First-principles data

| Compound | Space group | Theory | Result |
|---|---|---|---|
| C17H12FNO | P-1 | r2SCAN+rVV10 | electrons per atom (filled shells, N 2p) 3.8; band centre from the valence band top (filled shells, N 2p) -6.10 eV; electrons per atom (filled shells, F 2p) 5.3; band centre from the valence band top (filled shells, F 2p) -6.20 eV |
| YFe4Ni8 | I4/mmm | r2SCAN | electrons per atom (filled shells, Y 4d) 2.3; band centre from the Fermi level (filled shells, Y 4d) -3.03 eV; electrons per atom (filled shells, Fe 3d) 6.7; band centre from the Fermi level (filled shells, Fe 3d) -3.22 eV; electrons per atom (filled shells, Ni 3d) 8.8; band centre from the Fermi level (filled shells, Ni 3d) -2.42 eV |
| Mn3AlC | Pm-3m | r2SCAN | electrons per atom (filled shells, Mn 3d) 5.6; band centre from the Fermi level (filled shells, Mn 3d) -2.91 eV; electrons per atom (filled shells, Al 3p) 2.6; band centre from the Fermi level (filled shells, Al 3p) -3.33 eV; electrons per atom (filled shells, C 2p) 3.6; band centre from the Fermi level (filled shells, C 2p) -4.91 eV |
| Ca2RuRh3Si4 | P-4m2 | r2SCAN | electrons per atom (filled shells, Ru 4d) 7.7; band centre from the Fermi level (filled shells, Ru 4d) -2.52 eV; electrons per atom (filled shells, Rh 4d) 8.5; band centre from the Fermi level (filled shells, Rh 4d) -3.27 eV; electrons per atom (filled shells, Si 3p) 2.9; band centre from the Fermi level (filled shells, Si 3p) -3.68 eV |
| VCoRuRh | Pmmm | r2SCAN | electrons per atom (filled shells, Rh 4d) 8.2; band centre from the Fermi level (filled shells, Rh 4d) -3.32 eV |
| CsCe2CuSeS3 | Cmcm | r2SCAN+rVV10 | electrons per atom (filled shells, Cs 5p) 6.0; band centre from the valence band top (filled shells, Cs 5p) -8.92 eV; electrons per atom (filled shells, Ce 5d) 1.8; electrons per atom (filled shells, Ce 4f) 1.2; band centre from the valence band top (filled shells, Ce 4f) -0.26 eV; electrons per atom (filled shells, Cu 3d) 9.7 |
| HfNH | F-43m | r2SCAN | electrons per atom (filled shells, Hf 5d) 2.2; band centre from the valence band top (filled shells, Hf 5d) -3.87 eV; electrons per atom (filled shells, N 2p) 4.2; band centre from the valence band top (filled shells, N 2p) -3.00 eV; electrons per atom (filled shells, H 1s) 1.2; band centre from the valence band top (filled shells, H 1s) -4.20 eV |
| Hf3Rh2Sn3 | P-62m | r2SCAN | electrons per atom (filled shells, Sn 5p) 2.8; band centre from the Fermi level (filled shells, Sn 5p) -3.63 eV |
| Rb3UNp2Se6 | C2/m | r2SCAN+rVV10 | electrons per atom (filled shells, Np 5f) 4.2; band centre from the valence band top (filled shells, Np 5f) -1.08 eV; electrons per atom (filled shells, Se 4p) 4.7; band centre from the valence band top (filled shells, Se 4p) -3.31 eV |
| Fe2GaO2(BO3) | Pbam | r2SCAN+U | electrons per atom (filled shells, B 2p) 1.0; band centre from the valence band top (filled shells, B 2p) -6.84 eV; electrons per atom (filled shells, O 2p) 5.1; band centre from the valence band top (filled shells, O 2p) -5.08 eV |
| C18H36B20Cu2 | P-1 | r2SCAN+rVV10 | electrons per atom (filled shells, H 1s) 0.8; band centre from the valence band top (filled shells, H 1s) -4.80 eV |
| manganese tetraboride | Pnnm | r2SCAN | electrons per atom (filled shells, Mn 3d) 5.9; band centre from the Fermi level (filled shells, Mn 3d) -3.14 eV; electrons per atom (filled shells, B 2p) 2.4; band centre from the Fermi level (filled shells, B 2p) -6.20 eV |
| K2PbBi2 | C2/m | r2SCAN+rVV10 | electrons per atom (filled shells, Bi 6s) 1.8; band centre from the valence band top (filled shells, Bi 6s) -10.51 eV; electrons per atom (filled shells, Bi 6p) 3.7; band centre from the valence band top (filled shells, Bi 6p) -1.87 eV |
| Zr4CuZn | P4/mmm | r2SCAN | electrons per atom (filled shells, Zr 4d) 3.2; band centre from the Fermi level (filled shells, Zr 4d) -1.66 eV; electrons per atom (filled shells, Cu 3d) 9.7; band centre from the Fermi level (filled shells, Cu 3d) -3.50 eV; electrons per atom (filled shells, Zn 3d) 9.9; band centre from the Fermi level (filled shells, Zn 3d) -7.42 eV |
| CuAsOSe | P21 | r2SCAN | electrons per atom (filled shells, Cu 3d) 9.8; band centre from the valence band top (filled shells, Cu 3d) -2.32 eV; electrons per atom (filled shells, As 4s) 1.6; band centre from the valence band top (filled shells, As 4s) -9.58 eV; electrons per atom (filled shells, As 4p) 1.9; band centre from the valence band top (filled shells, As 4p) -5.01 eV |
| vanadium diselenide | R3m | r2SCAN+rVV10 | electrons per atom (filled shells, V 3d) 3.8; band centre from the valence band top (filled shells, V 3d) -2.16 eV; electrons per atom (filled shells, Se 4p) 4.4; band centre from the valence band top (filled shells, Se 4p) -3.01 eV |
| Gd3Si2O6Cl5 | C2/m | r2SCAN | electrons per atom (filled shells, Gd 5d) 1.2; band centre from the valence band top (filled shells, Gd 5d) -2.13 eV; electrons per atom (filled shells, Gd 4f) 7.1; band centre from the valence band top (filled shells, Gd 4f) -2.79 eV; electrons per atom (filled shells, Si 3p) 0.9; band centre from the valence band top (filled shells, Si 3p) -4.40 eV |
| C20H14S2 | P21/c | r2SCAN+rVV10 | electrons per atom (filled shells, C 2p) 3.1; electrons per atom (filled shells, H 1s) 0.7; band centre from the valence band top (filled shells, H 1s) -6.63 eV; electrons per atom (filled shells, S 3p) 4.0; band centre from the valence band top (filled shells, S 3p) -4.52 eV |
| K3CeP2S8 | P21/c | r2SCAN+rVV10 | electrons per atom (filled shells, K 3p) 6.0; band centre from the valence band top (filled shells, K 3p) -14.02 eV; electrons per atom (filled shells, Ce 5d) 1.7; electrons per atom (filled shells, Ce 4f) 1.2; band centre from the valence band top (filled shells, Ce 4f) -0.21 eV; electrons per atom (filled shells, P 3p) 2.8 |
| Ca8N | Fm-3m | r2SCAN | electrons per atom (filled shells, N 2p) 4.9; band centre from the Fermi level (filled shells, N 2p) -2.84 eV |
| FeGeOSe | Pca21 | r2SCAN+rVV10 | electrons per atom (filled shells, O 2p) 5.1; band centre from the valence band top (filled shells, O 2p) -5.94 eV; electrons per atom (filled shells, Se 4p) 4.5; band centre from the valence band top (filled shells, Se 4p) -3.18 eV |
| BaAu2As2 | C2/m | r2SCAN | electrons per atom (filled shells, Ba 5p) 6.0; band centre from the Fermi level (filled shells, Ba 5p) -13.81 eV; electrons per atom (filled shells, Au 5d) 9.7; band centre from the Fermi level (filled shells, Au 5d) -4.67 eV; electrons per atom (filled shells, As 4s) 1.8; band centre from the Fermi level (filled shells, As 4s) -11.18 eV |
| rhenium ditelluride | P-1 | r2SCAN+rVV10 | electrons per atom (filled shells, Re 5d) 6.1; band centre from the valence band top (filled shells, Re 5d) -2.89 eV; electrons per atom (filled shells, Te 5s) 1.8; band centre from the valence band top (filled shells, Te 5s) -11.72 eV; electrons per atom (filled shells, Te 5p) 4.1; band centre from the valence band top (filled shells, Te 5p) -3.58 eV |
| Na2CrTi3(PO4)6 | P1 | r2SCAN+U | electrons per atom (filled shells, O 2p) 5.0; band centre from the valence band top (filled shells, O 2p) -3.10 eV |